{"formula": "Ag₇Si", "sg": "Fm3̄m", "xc": "DFT (PBEsol)", "cell volume V (Z = 4) [Å³]": 523.4, "volume per atom [Å³]": 16.36}
{"formula": "Hf₂CoAl₃", "sg": "P6₃/mmc", "xc": "r2SCAN meta-GGA", "volume of the unit cell [Å³]": 192.7, "number of formula units Z": 2}
{"formula": "Ni₂Co₄Al₃", "sg": "P3̄m1", "xc": "SevenNet-l3i5 (machine-learned potential)", "unit-cell volume [Å³]": 104.9, "number of atoms in the cell": 9}
{"formula": "TiMoSi₄", "sg": "Amm2", "xc": "PET-OMAD-S (machine-learned potential)", "cell volume V [Å³]": 165.4, "number of formula units Z": 2}
{"formula": "MgSrCaFeO₆", "sg": "F4̄3m", "xc": "r2SCAN meta-GGA", "volume of the unit cell (40 atoms) [Å³]": 501.2}
{"formula": "Mg₃HgO₄", "sg": "Pmmm", "xc": "PET-OMAD-S (machine-learned potential)", "unit cell volume [Å³]": 86.48, "number of formula units Z": 1, "volume per atom [Å³]": 10.81}
{"formula": "Be₂Zn₂P₃", "sg": "I4̄m2", "xc": "r2SCAN meta-GGA", "cell volume V (14 atoms) [Å³]": 227.1}
{"formula": "Ca₃NiAl₃Si₂", "sg": "P6̄2m", "xc": "PET-OMat-S (machine-learned potential)", "unit-cell volume [Å³]": 177.0, "number of atoms in the cell": 9}
{"formula": "Li₄Ag₅CuCd₄In₁₀S₂₄", "sg": "P4̄", "xc": "r2SCAN+rVV10", "cell volume V (Z = 1) [Å³]": 1128}
{"formula": "Eu2PI2", "sg": "P-3m1", "xc": "DFT (PBE)", "cell volume V [Å³]": 188.4, "number of atoms in the cell": 5}
{"formula": "CaAgInSi₂", "sg": "I4̄m2", "xc": "mBEEF", "unit cell volume (10 atoms) [Å³]": 208.8}
{"formula": "NaMo₂O₄", "sg": "Fd3̄m", "xc": "MACE-MPA-0 (machine-learned potential)", "remark": "not the ground state", "unit-cell volume [Å³]": 798.1, "number of formula units Z": 8, "volume per atom [Å³]": 14.25}